r2SCAN gives an Al2As2O7Sr(0001) slab (space group R-3c) (alternative termination) (remark: may be polar) a surface formation energy of 1.97 J/m2. r2SCAN+U predicts that AlMoO6Sr2 (space group I4/mmm) has an average Sr vibrational frequency ω_av of 134 cm⁻¹, an average Al vibrational frequency ω_av of 401 cm⁻¹, an average Mo vibrational frequency ω_av of 276 cm⁻¹ and an average O vibrational frequency ω_av of 418 cm⁻¹. r2SCAN gives Cu3RhY4 (space group Pmm2) a color coordinate L* of 78, a colour parameter a* of 2, a CIELAB b* of 5 and a C* value in CIELAB color space of 6. r2SCAN+U+rVV10 predicts that Rb4FeSbCl12 (space group P4/mmm) has a formation energy per atom of -1.60 eV atom⁻¹. r2SCAN gives O5SnSr4 (space group P-1) a net magnetic moment μ of 0.00 Bohr magnetons per atom. PBEsol gives Mg2ZrTaN4 (space group P2/m) (remark: without LO-TO splitting) a highest optical phonon frequency at Γ of 657 cm⁻¹. PET-OMat-S (machine-learned potential) gives Pd5TiZn (space group P4/mmm) a min. optical phonon freq. at Γ (imag. as negative) of 93.44 cm⁻¹. PBEsol gives Sc2Si (space group P4/nmm) a basal-plane ρ_e-ph at 300 K of 56.24 μΩ·cm, a phonon-limited resistivity along the c axis at 300 K of 67.38 μΩ·cm, an electron-phonon coupling constant λ of 0.317 and an average distance an electron travels between collisions at 300 K of 3.544 nm. r2SCAN+rVV10 predicts that AgI2Tl (space group I4/mcm) has an EFG V_zz (Tl) of 2.05 ×10²¹ V/m², a Tl-site field-gradient asymmetry parameter of 0.00, an EFG V_zz (Ag) of -3.10 ×10²¹ V/m², an Ag-site field-gradient asymmetry parameter of 0.00, an EFG V_zz (I) of 9.40 ×10²¹ V/m² and an I-site field-gradient asymmetry parameter of 0.44. r2SCAN+rVV10 gives a film of rhombohedral GeTe(11-20) on tetragonal PbClF(001) a work of interfacial separation of 0.23 J/m2, a minimum interfacial distance of 3.57 angstrom and an interface dipole potential of -0.03 eV. r2SCAN+U shifted to the HSE06 gap predicts that F8MoRa2 (space group C2/m) has a computed onset energy in excess of the band gap E_g of 3.27 eV, a photon energy hν at the 10 per micron onset of direct absorption of 5.64 eV, a 589 nm absorption coefficient due to k-conserving transitions of 0.00 per μm and an ideal PCE at 0.5 μm absorber thickness (direct transitions only) of 0.2 %. r2SCAN gives Mg3S2Se (space group Immm) an average Mg vibrational frequency ω_av of 214 cm⁻¹, an average Se vibrational frequency ω_av of 144 cm⁻¹ and an average S vibrational frequency ω_av of 222 cm⁻¹. r2SCAN predicts that O8Pd3Sr2 (space group C2/m) (T/K = 300) has a lattice component of thermal conductivity (κ_l) of 12 W m⁻¹ K⁻¹, a monoisotopic lattice thermal conductivity of 13 W m⁻¹ K⁻¹, a lattice thermal conductivity including grain-boundary scattering (100 nm grains) of 6.9 W m⁻¹ K⁻¹, a thermal diffusivity due to phonons of 5.4 mm²/s, a volumetric heat capacity at constant volume of 2.30 MJ/(m³ K) and an anharmonic phonon line width in % of frequency (heat-capacity-weighted average) of 0.78. PBEsol predicts that Mg3RuZr2 (space group P4/mmm) (remark: without LO-TO splitting) has a highest optical phonon frequency at Γ of 248 cm⁻¹. r2SCAN+rVV10 predicts that La3Ac4Te8 (space group I4/mmm) has a formation energy per atom of -1.81 eV atom⁻¹. HSE06 predicts that C4Nb2TaTi (space group Pmm2) has an electronic density of states near the Fermi level (within about 0.2 eV) of 0.280 states/eV per atom. r2SCAN+rVV10 predicts that a film of tetragonal Hf2Si(101) on rhombohedral Al2O3(11-23), lattice match 2 has a minimum interfacial distance of 2.04 angstrom and an interface dipole potential of 0.191 eV. r2SCAN gives GaNi2Si (space group P4/mmm) a crystallographic density D_x of 7.83 g/cm³, a cohesion energy of 4.57 eV atom⁻¹ and a DOS at E_F of 0.237 per eV per atom. r2SCAN predicts that CsS6Sn4Tl3 (space group P2_1) has a bulk elastic modulus of 15 GPa. r2SCAN with HSE06 band edges predicts that Al on Zn's site in ZnMo2O7 (space group P21) (remark: further charges may be stable) has a (0/1+) level relative to the valence band maximum of 3.48 eV and a (0/1+) level's depth below the conduction band minimum of 1.37 eV. r2SCAN predicts that Au5BiMg (space group P4/mmm) has a reflectance at a wavelength of 450 nm of 66 %, a reflectance at a wavelength of 550 nm of 74 %, a reflectance at a wavelength of 633 nm of 78 % and a reflectance at a wavelength of 650 nm of 78 %. r2SCAN predicts that K3NaSn (space group I-43m) has a largest local moment of 0.06 μ_B, a magnetization of 0.00 T and an absolute value of the spin polarization at E_F of 0.00 %. r2SCAN+rVV10 gives Sr2BiGeS5 (space group Cmc21) an EFG V_zz (Bi) of -28.7 ×10²¹ V/m², a Bi-site field-gradient asymmetry parameter of 0.08, a modulus of the bismuth nuclear quadrupole coupling e²Qq/h of 293 MHz, a highest Bi NQR frequency of 48.7 MHz, an EFG V_zz (Ge) of -7.30 ×10²¹ V/m² and a Ge-site field-gradient asymmetry parameter of 0.52. HSE06 + spin-orbit coupling gives n-type conduction in lead selenite (space group P2_1/m) a S (600 K, doping 1e+18 cm⁻³) of -541 μV K⁻¹, a S (600 K, doping 1e+19 cm⁻³) of -345 μV K⁻¹, a S (600 K, doping 1e+20 cm⁻³) of -163 μV K⁻¹ and a S (600 K, doping 1e+21 cm⁻³) of -69 μV K⁻¹.